DFT results

* Bi2PoSe2 [R-3m], (0001) surface plane: r2SCAN+rVV10 γ_surf 0.16 J m-2
* Sr6Ge2NS [P21/c]: r2SCAN+rVV10 heat of formation -1.01 eV per atom